Computed values

Cs2NiBr5 (P4/mmm) by PBEsol+DMFT => electronic heat capacity coefficient γ 15.864 mJ/(mol K²)
HfPdSi (P-62m), (10-10) surface, 7.6 Å film by PBEsol+DMFT => electronic heat capacity coefficient γ 3.393 mJ/(mol K²)
VHf$_3$S$_4$Te$_4$ (P3m1, no. 156), +3.6% shear strain between [11-20] and [0001] by PBEsol+DMFT => electronic heat capacity coefficient γ 20.81 mJ/(mol K²)
Ru$_3$Ag$_2$Co$_2$ (C2/m, no. 12) by PBEsol+DMFT => electronic heat capacity coefficient γ 42.616 mJ/(mol K²)
NiCu$_4$ (110) (I4/m, no. 87), 7.9 Å film by PBEsol+DMFT => electronic heat capacity coefficient γ 7.915 mJ/(mol K²)
TiFeSi (010) (Pnma, no. 62), 3.9 Å film by PBEsol+DMFT => electronic heat capacity coefficient γ 12.702 mJ/(mol K²)
Mn$_6$N (P$\bar{3}$1m, no. 162), +0.8% biaxial strain in the (0001) plane by PBEsol+DMFT => electronic heat capacity coefficient γ 30.737 mJ/(mol K²)
LaPdNiP$_2$ (I$\bar{4}$m2, no. 119) by PBEsol+DMFT => electronic heat capacity coefficient γ 4.650 mJ/(mol K²)
PdNi$_2$Ge$_2$Si (P4mm, no. 99) by PBEsol+DMFT => electronic heat capacity coefficient γ 6.576 mJ/(mol K²)
PtNiAl$_2$ (I$\bar{4}$m2, no. 119) by PBEsol+DMFT => electronic heat capacity coefficient γ 2.448 mJ/(mol K²)
NiCu2Sn (Amm2) by PBEsol+DMFT => electronic heat capacity coefficient γ 4.676 mJ/(mol K²)
TcPt$_3$O$_6$ (Cmmm, no. 65), -1.5% biaxial strain in the (010) plane by PBEsol+DMFT => electronic heat capacity coefficient γ 10.26 mJ/(mol K²)